First-principles data

- Na2MgSn (P63/mmc): r2SCAN+rVV10 unit cell volume 217.8 Å³, number of formula units Z 2